DFT results

With r²SCAN with spin–orbit coupling, we obtain for p-type conduction in SrV₂F₁₂ (P-4m2) (remark: The holes are so heavy that they may hop rather than move in bands, which the calculation assumes) a thermoelectric power (TEP) at 900 K with doping of 1e+18 per cubic centimetre of 965 uV/K, a thermoelectric power (TEP) at 900 K with doping of 1e+19 per cubic centimetre of 767 uV/K, a thermoelectric power (TEP) at 900 K with doping of 1e+20 per cubic centimetre of 569 uV/K and a thermoelectric power (TEP) at 900 K with doping of 1e+21 per cubic centimetre of 374 uV/K.
With r²SCAN+rVV10, we obtain for defect chalcopyrite ZnGa₂Te₄ a density ρ of 5.64 g/cc, a formation energy ΔEcp relative to the most competing phases of -17 meV per atom and a cohesive energy of 2.98 eV atom⁻¹. When it is measured, the density is 5.67 g/cm³ (defect chalcopyrite, structure uncertain).
Calculations on Pd₆AuZn (P4/mmm) with r2SCAN meta-GGA yield a density of states at the Fermi level with spin-orbit coupling of 1.02 per eV per atom.
With r²SCAN+rVV10, we obtain for the 99Ru Mössbauer spectrum of RuBr4F6 (P21/c) a Ru isomer shift relative to Ru metal of 0.06 mm/s, an eQV_zz(Ru) of -0.35 mm/s, a main component Vzz of the EFG tensor at Ru of -4.58 ×10²¹ V/m² and an asymmetry parameter of the electric field gradient at Ru of 0.45.
Calculations on the point defect Gaᵢ in Ga₇AlP₈ (F-43m) with r²SCAN with HSE06 band edges (remark: further charges may be stable) yield a zero-phonon energy for electron capture at a centre of charge +2 of 1.65 eV, a relaxation energy for electron capture in charge state +2 of 0.08 eV, an emission peak energy for radiative electron capture in charge state +2 of 1.57 eV and a luminescence band width at 300 K for capture of an electron by the defect with charge +2 of 0.15 eV.
With r2SCAN meta-GGA, we obtain for PbSb2O6-type CaSb₂O₆ (300 K) a cubic force at classical thermal amplitudes (% of harmonic) of 13, a four-phonon percentage of the total scattering rate of heat-carrying phonons of 4 and a tunnelling contribution as a percentage of thermal conductivity of 2.
Calculations on La₃AgGeS₇ (P6₃) (600 K) with r2SCAN meta-GGA yield a median mean free path of heat carriers of 12 nm, a median heat-carrier speed of 2.3 km/s and a median phonon lifetime (heat-carrying modes) of 6.0 ps.
Calculations on NiSn₂ (P-1) with r2SCAN meta-GGA yield a reflectance at 450 nm of 58 %, a reflectance at 550 nm of 60 %, a reflectance at 633 nm of 66 % and a reflectance at 650 nm of 67 %.
Calculations on Fe₇Ni₅ (P4/mmm) with r2SCAN meta-GGA yield a maximum local magnetic moment of 2.95 Bohr magnetons, a saturation magnetisation μ_0M_s of 1.98 T, a magnitude of the spin polarisation of the Fermi-level density of states of 58 % and an E(lowest non-FM order) − E(FM) of 20 meV per magnetic atom.
Calculations on EuRhGa (P4/nmm) with MACE-MPA-0 (machine-learned potential) yield a lowest zone-center optical phonon frequency (negative if imaginary) of 78.75 cm-1.
Calculations on amorphous Sn14Se86 with r²SCAN with HSE06's shift (remark: a learned potential made the glass) yield a refractive index at a wavelength of 1550 nm of 2.804.
With r2SCAN meta-GGA, we obtain for Mg3NiPd2 (P-3m1) a NN Mg–Pd separation of 2.65 angstrom and a NN Mg–Ni separation of 2.67 angstrom.